DFT results

amorphous SiO2/largely crystalline HfO2 with an oxide layer of 50% C and 50% Sr by r2SCAN with HSE06's opening (remark: a learned potential made the glass) => computed bandgap (slab calculation) 4.734 eV